Calculated properties

Within LAK, HfTi2SiO8 [Pmmm] is found to have a unit cell volume (Z = 1) of 126.7 Å³.
TiFeCuIn [F-43m] was studied in r2SCAN meta-GGA (remark: not the ground state; doubtful), where its unit cell volume (Z = 4) equals 240.9 Å³.
YGe2 [I4/mmm] was studied in r2SCAN meta-GGA, where its unit cell volume (Z = 2) equals 126.0 Å³.
Zr3Ti3RuBi2 [P-62m] was studied in r2SCAN meta-GGA, where its unit cell volume equals 186.8 Å³ and its number of formula units Z equals 1.
Within r2SCAN meta-GGA, monoclinic NaSbS2 [C2/c] is found to have a unit cell volume (Z = 4) of 392.6 Å³.
Within r2SCAN meta-GGA, Hf4Sb2AsP [P-3m1] is found to have a unit cell volume of 168.7 Å³ and a number of formula units Z of 1.
Within DFT (PBEsol), Pd2Ge [P6_3/mmc] is found to have a unit cell volume of 87.71 Å³ and a number of formula units Z of 2.
Sc4AlN3 [P6_3/mmc] was studied in r2SCAN meta-GGA, where its unit cell volume equals 220.0 Å³, its number of atoms in the cell equals 16 and its volume per atom equals 13.75 Å³.
MnF2 [Aea2] was studied in r²SCAN+U, where its unit cell volume (Z = 4) equals 143.3 Å³.
LaScO3 [P3m1] was studied in SevenNet-l3i5 (machine-learned potential), where its unit cell volume equals 71.22 Å³, its number of formula units Z equals 1 and its volume per atom equals 14.24 Å³.
CaY15Pt16P16 [Fmm2] was studied in r2SCAN meta-GGA, where its unit cell volume equals 3661 Å³, its number of formula units Z equals 4 and its volume per atom equals 19.07 Å³.
Within DFT (PBEsol), CaNb2S6 [C2/m] is found to have a unit cell volume (Z = 2) of 425.9 Å³ and a volume per atom of 23.66 Å³.
Within r2SCAN meta-GGA, FrPN2 [C2/c] is found to have a unit cell volume (Z = 4) of 332.8 Å³.
Within HSE06 hybrid DFT, LaSc3Te6 [C2/m] is found to have a unit cell volume of 672.6 Å³, a number of formula units Z of 2 and a volume per atom of 33.63 Å³.
Within r²SCAN+D4, BiScTe3 [C2/c] is found to have a unit cell volume (Z = 8) of 1366 Å³.
YbLuO3 [R3c] was studied in r2SCAN meta-GGA, where its unit cell volume (hexagonal axes, 30 atoms) equals 410.1 Å³.